Simulation summary

CsIr2B2 (Pmna) was studied in r2SCAN+rVV10, where its volume of the unit cell (Z = 2) equals 223.5 Å³ and its volume per atom equals 22.35 Å³.